Computed values

Q: What does r²SCAN give for orthorhombic Na-Sr-Pt compound Na3Sr7Pt2 (Cmmm)?
A: The mean Bader basin volume V_Bader of Na is 23.9 Å^3, the mean Bader basin volume V_Bader of Sr is 43.8 Å^3 and the mean Bader basin volume V_Bader of Pt is 77.2 Å^3.

Q: What does r²SCAN give for Sc5Ni2Au (I4/mcm)?
A: The scandium 3d occupation number per atom is 1.9, the band center ε_3d − EF of occupied Sc states is -1.66 eV, the nickel 3d occupation number per atom is 8.9, the band center ε_3d − EF of occupied Ni states is -2.30 eV, the gold 5d occupation number per atom is 9.6 and the band center ε_5d − EF of occupied Au states is -5.24 eV.

Q: What does PBEsol give for orthorhombic La-Ni-Cu compound LaNi4Cu (Cmmm)?
A: The volume is 13.9 Å^3/atom.

Task: estimate the r2SCAN, harmonic result for cubic copper indium oxide (Cu6InO8) (Fm-3m).
Answer: max. phonon freq. (r2SCAN) 591 1/cm, lowest phonon frequency at cell-doubling wave vectors from r2SCAN (negative values denote imaginary modes) 71 1/cm, ratio of upper to lower edge energy of the lowest-energy phonon gap with the r2SCAN meta-GGA (taken as 1 if gapless) 1 and r2SCAN harmonic volumetric specific heat at 298 K 2.531 MJ/(m³·K)

Q: What does MGGAC give for rhombohedral Cs3SbF6 (R3) (remark: doubtful)?
A: The electron effective mass m* is 1.42 m₀.

Task: estimate the HSE06 + SOC result for mobile electrons in monoclinic copper beryllium gallium selenide (CuBeGaSe3) (Cm).
Answer: peak relaxation-time-normalized power factor at room temperature with S at least 100 μV K⁻¹ in absolute value 3.6 ×10¹⁰ W/(m K² s) and peak relaxation-time-normalized power factor at 600 K with S at least 100 μV K⁻¹ in absolute value 18 ×10¹⁰ W/(m K² s)

Task: estimate the r²SCAN result for hexagonal Hf-Pt-In compound HfPtIn (P-62m).
Answer: calculated E_gap 0.00 eV

Task: estimate the r²SCAN result for orthorhombic LaEu2PdPt2Pb3 (Amm2).
Answer: plasma energy 2.36 eV, rms electron group velocity at EF 2.42 ×10⁵ m/s, ρλ 25.2 ×10⁻¹⁶ Ω m², smallest intraband plasma frequency 1.75 eV, ωp,max 3.22 eV and ρλ product along the best axis 14.7 ×10⁻¹⁶ Ω m²